Task: estimate the PET-OMat-S (machine-learned potential) result for Hg4MnSe2Te3 (Imm2) (remark: not the ground state; without LO-TO splitting).
Answer: highest Γ-point phonon frequency 181 cm⁻¹

Q: What does PET-OMat-S (machine-learned potential) give for CdAl2O4 (Imma) (remark: without LO-TO splitting)?
A: The highest Γ-point phonon frequency is 693 cm⁻¹.

Task: estimate the PET-OMAD-S (machine-learned potential) result for AlHfZn4 (P6/mmm) (remark: without LO-TO splitting).
Answer: highest Γ-point phonon frequency 288 cm⁻¹

Task: estimate the r²SCAN+rVV10 result for Cd2TeSe (P-4m2) (remark: without LO-TO splitting).
Answer: highest Γ-point phonon frequency 170 cm⁻¹